[HSE06 + spin-orbit coupling] Hg3Te2Cl2 [I213], electrons: thermopower at 300 K for a doping level of 1e+18 cm⁻³ = -518 uV/K, thermopower at 300 K for a doping level of 1e+19 cm⁻³ = -321 uV/K, thermopower at 300 K for a doping level of 1e+20 cm⁻³ = -140 uV/K, thermopower at 300 K for a doping level of 1e+21 cm⁻³ = -37 uV/K
[HSE06] amorphous Hf33.33O66.67, Pb atom occupying a Hf site (Pb(Hf)), site-averaged (remark: this method missed its lab check; a learned potential made the glass): vertical transition level (-1 → -2) relative to the valence band maximum = 3.52 eV, unrelaxed charge transition level, energy below E_CBM, -1 → -2 in the -1 geometry = 2.13 eV, vertical transition level (-2 → -1) relative to the valence band maximum = 0.92 eV, unrelaxed charge transition level, energy below E_CBM, -2 → -1 in the -2 geometry = 4.73 eV
[r2SCAN] Y2O2Te (yttrium oxytelluride) [I4/mmm, No. 139]: optical dielectric constant calculated with r2SCAN = 6.30
[DD-r2SCANH with spin-orbit coupling] CdRh2S4 [Fd-3m, No. 227]: calculated band-gap energy = 1.68 eV
[HSE06] S3SnSr [Pnma, No. 62], N atom occupying a S lattice site (N(S)), Wyckoff site 4c, atomic coordinates 0.47, 0.25, 0.1: (+/-) charge transition level above the VBM = 0.76 eV, (+/-) charge transition level below the CBM = 0.85 eV
[r2SCAN+rVV10] Ag2CdSnSe3S [P1], (100) surface: surface energy per unit area = 0.44 J/m²
[r2SCAN] GePSe2Y4 [P2/m, No. 10]: average Bader charge of Y = 1.78 e, average Bader charge of Ge = -2.12 e, average Bader charge of P = -2.01 e, average Bader charge of Se = -1.50 e
[LDA] AgCoSn2 [P-3m1, No. 164]: formation energy per atom = -0.08 eV per atom
[r2SCAN+DMFT at 600 K with a fixed double counting, paramagnetic] C14 Laves phase Fe2Ti [P63/mmc, No. 194]: DMFT bandgap Eg in the PM phase = 0.0 eV, largest DMFT instantaneous on-site magnetic moment (z component) = 1.91 Bohr magnetons, long-time local moment from DMFT = 0.65 Bohr magnetons
[r2SCAN] SbTi8 [I4/mmm, No. 139]: ε′(633 nm) = -2.9, imaginary part of the dielectric function at 633 nm = 19
[r2SCAN with HSE06 band edges] CaO3Sr2 [P-3m1, No. 164], vacant O site (Va(O)), Wyckoff 2d, x = 1/3, y = 2/3, z = 0.85 (remark: further charges may be stable): 300 K emission peak width (FWHM) for capture of a CBM electron by the +2 charge state = 0.54 eV
[dielectric-dependent PBE0] amorphous Si0.7Ta0.3O2.15/Ge insulator-semiconductor interface (remark: a learned potential made the glass; this method failed its lab check): calculated Eg,ins = 8.035 eV